CuY3GeS7 (P6_3, No. 173) | DFT (r2SCAN) | elastic stiffness constant C11 130 GPa | elastic stiffness constant C12 41.7 GPa | elastic stiffness constant C13 54.3 GPa | elastic stiffness constant C33 65.0 GPa | elastic stiffness constant C44 39.9 GPa
Pb2P2O7 (P-1) | DFT (r2SCAN) | elastic stiffness constant C24 8.9 GPa | elastic stiffness constant C25 9.4 GPa | elastic stiffness constant C26 -0.6 GPa | elastic stiffness constant C34 -0.6 GPa | elastic stiffness constant C35 16.8 GPa | elastic stiffness constant C36 1.1 GPa
Hf2K2O5 (Pnna, No. 52) | DFT (r2SCAN) | elastic stiffness constant C44 62.2 GPa | elastic stiffness constant C55 39.1 GPa | elastic stiffness constant C66 42.7 GPa
C12H22Br2MgN10O6 (P-1, No. 2) | r²SCAN+rVV10 | elastic stiffness constant C24 1.8 GPa | elastic stiffness constant C25 -0.2 GPa | elastic stiffness constant C26 13.5 GPa | elastic stiffness constant C34 -2.0 GPa | elastic stiffness constant C35 3.2 GPa | elastic stiffness constant C36 -1.7 GPa